[DFT-r2SCAN] MgLa7 (#225), neutral magnesium vacancy (V_{Mg}), supercell size: 32 atoms: average DOS within approximately ±0.4 eV of the Fermi level = 1.384 states/eV per atom
[HISS] Cu3SbSe4 (I-42m), Ag substituting for Cu (site 1 of 2), 1 in 12: average DOS within approximately ±0.4 eV of the Fermi level = 0.052 states/eV per atom